Computed values

## Ba3SrAu2 (C2/m)
r2SCAN+rVV10 results
cell volume (24 atoms): 1108 Å³

## InAlSb2 (#115)
PET-OMat-S (machine-learned potential) results
unit cell volume: 132.8 Å³
number of atoms in the cell: 4

## NiAu2Zn3 (#123)
GGA-PBEsol results
unit-cell volume (Z = 1): 84.29 Å³

## BiTh2O2 (I4/mmm)
r²SCAN results
volume of the unit cell: 211.8 Å³
number of atoms in the cell: 10
volume per atom: 21.18 Å³

## Zr2SiGeO8 (#119)
GGA-PBEsol results
unit cell volume: 272.2 Å³
number of formula units Z: 2

## BaSc6Te8 (#10)
GGA-PBEsol results
unit cell volume (15 atoms): 440.9 Å³

## Li8TiO6 (#185)
r²SCAN results
volume of the unit cell (Z = 2): 283.2 Å³

## AuCu3-type USn3
GGA-PBE results
cell volume (4 atoms): 99.88 Å³
volume per atom: 24.97 Å³

## Zr4Ag4Si3Ge5 (#107)
r²SCAN results
unit cell volume (32 atoms): 565.9 Å³

## Ti3Ta2NbW3Al3 (#44)
r²SCAN results
conventional cell volume (Z = 2): 393.0 Å³

## Cr3MnB2 (#43)
r²SCAN results
conventional cell volume (Z = 8): 447.4 Å³
volume per atom: 9.320 Å³

## Pb3Sn3S2Se4 (#164)
GGA-PBEsol results
conventional cell volume (12 atoms): 316.8 Å³